Calculated properties

formula	space group	method	conventional cell volume (Z = 2) [Å³]	volume per atom [Å³]
monoclinic Sn4Pd3	C2/m	GGA-PBEsol	290.7	20.77